First-principles data

r2SCAN meta-GGA predicts that La3YO (Pm-3m) (at 0.5 gigapascals) has a lowest zone-center optical phonon frequency (negative if imaginary) of 87.44 cm⁻¹.
r2SCAN meta-GGA gives Ca2CuAs2 (C2/m) an interband transition threshold of 0.88 eV, a solar absorptance of an opaque sample of 61 %, a luminous transmittance of a 10 nm thick film of 29 %, a width of the hyperbolic region of 0.00 eV and a mean imaginary part of the interband dielectric function from 800 to 2500 nm of 2.3.
r2SCAN+U predicts that MgMoO4 (P2_1/c) (temperature: 300) has a largest principal value of the r2SCAN+U BTE lattice thermal conductivity tensor at room temperature of 0.97 W m-1 K-1, an orientation-averaged κph at room temperature with all elements monoisotopic (Boltzmann transport, r2SCAN with a Hubbard U correction) of 0.88 W m-1 K-1, a four-phonon contribution to the total scattering rate of heat-carrying phonons at room temperature (BTE, r2SCAN+U) of 34.0 %, a phonon mean free path at 50% cumulative lattice thermal conductivity at room temperature (BTE, r2SCAN+U) of 2.3 nm, a r2SCAN+U phonon thermal conductivity in the a direction at room temperature from Boltzmann transport theory of 0.89 W m-1 K-1 and a κ_lat,b (300 K, BTE, r²SCAN+U) of 0.79 W m-1 K-1.
r2SCAN+rVV10 gives K2ZnSiSe4 (Fddd) (for T = 300 K) a frequency ω at which the normalized cumulative κL of 100 nm grains reaches 50% of 45 cm⁻¹ and a frequency ω at which the normalized cumulative κL of 100 nm grains reaches 90% of 153 cm⁻¹.
r2SCAN meta-GGA gives CsCl-type LaTl (Pm-3m) a lattice vibrational free energy at 50 K of 9 meV per atom, a lattice vibrational free energy at 100 K of -3 meV per atom, a lattice vibrational free energy at 200 K of -43 meV per atom, a lattice vibrational free energy at 298 K of -95 meV per atom, a lattice vibrational free energy at 600 K of -301 meV per atom and a lattice vibrational free energy at 1000 K of -634 meV per atom.
HSE06 hybrid DFT predicts that YSc3O6 (R3) has a computed E_gap of 6.16 eV.
r2SCAN meta-GGA predicts that CuCrSe2 (R3m) has a lowest zone-center optical phonon frequency (negative if imaginary) of 76.08 cm⁻¹.
r2SCAN0 predicts that LuMoO4 (P2/c) has a max. atomic moment of 0.47 μ_B, a saturation magnetic polarisation Js of 0.00 T and an energy gain of the FM state over the most stable alternative spin configuration of -5 meV per magnetic atom.
Hartree-Fock gives Cu substituting for Pb in BaPbHf2O6 (Amm2) (1 in 4) a computed largest energy gap near the Fermi level of 12.11 eV and a computed energy gap between occupied and unoccupied states of 12.11 eV.
r2SCAN+rVV10 predicts that Sr2SnS4 (Pnma) has a B/G of 2.81, a vl of 4.10 km s⁻¹, a shear sound velocity of 2.02 km s⁻¹, an average elastic wave velocity vm of 2.26 km s⁻¹, a characteristic Debye temperature Θ of 217 K and a minimum lattice contribution to the thermal conductivity of 0.47 W m-1 K-1.
HSE06 hybrid DFT predicts that Ga on As's site next to a vacancy of As in zinc-blende GaAs (F-43m) (remark: Ga_As–v_As can rearrange into a lower defect; v_As can rearrange into a lower defect) has an E_bind (Ga_As[+] + V_As[+] → (Ga_As-V_As)[2+], positive = bound) of 0.57 eV, an E_bind (Ga_As[0] + V_As[+] → (Ga_As-V_As)[+], positive = bound) of 0.75 eV, an E_bind (Ga_As[−] + V_As[+] → (Ga_As-V_As)[0], positive = bound) of 0.73 eV and an E_bind (Ga_As[2−] + V_As[+] → (Ga_As-V_As)[−], positive = bound) of 0.90 eV.
r2SCAN+rVV10 with HSE06 band edges predicts that monoclinic niobium pentoxide (100)/tetragonal cadmium diarsenide (100), coincidence cell 2 has a valence-band edge of Nb2O5 above that of CdAs2 of -3.79 eV and a conduction-band edge of Nb2O5 above that of CdAs2 of -0.595 eV.
r2SCAN meta-GGA gives LiCuAl2S4 (I-4) (on the lattice of LiCuAl2Se4) a lowest zone-center optical phonon frequency (negative if imaginary) of 59.67 cm⁻¹, an average electronic part of the relative permittivity of 4.770, an isotropically averaged refractive index n(λ → ∞) of 2.184 and an optical anisotropy Δn (ne − no) of -0.014.
r2SCAN meta-GGA gives LiAm2O3 (Immm) a cell volume per atom of 13.4 Å³/atom.
r2SCAN meta-GGA predicts that Th3B2C3 (P2/m) has a bare plasma frequency ωpl of 3.45 eV, an rms band velocity at the Fermi level of 5.01 ×10⁵ m/s, a ρ0 × λ of 21.9 ×10⁻¹⁶ Ω m², a plasma frequency along the direction where it is lowest of 2.16 eV, a plasma frequency along the direction where it is highest of 4.20 eV and a product of bulk resistivity and mean free path (ρ0λ) along the optimal axis of 15.9 ×10⁻¹⁶ Ω m².
DFT-LDA gives ordered Mg0.5Hg0.5S (Pmn2_1) a cell volume per atom of 21.1 Å³/atom.